Simulation summary

CaIn2Cl4 (C2/m) / rVV10 / cell volume (14 atoms) 408.2 Å³
AgBiSeTe (R-3m, no. 166) / DFT (PBEsol) / volume of the conventional unit cell (hexagonal axes, Z = 6) 676.3 Å³ / volume per atom 28.18 Å³